Calculated properties

Ag3Ga2O6 (space group C2/m)
functional: DFT-r2SCAN
remark: the magnetic order is undecided
magnetic moment: 0.90 μB/formula unit

Ni(NH3)6(I3)2 (space group C2/c)
functional: r2SCAN+U+rVV10
magnetic moment: 0.00 μB/formula unit

Hf2MnCo3 (space group R-3m)
functional: DFT-PBE
magnetic moment: 3.40 μB/formula unit

KNa4PI2 (space group R-3m)
functional: DFT-r2SCAN
magnetic moment: 0.00 μB/formula unit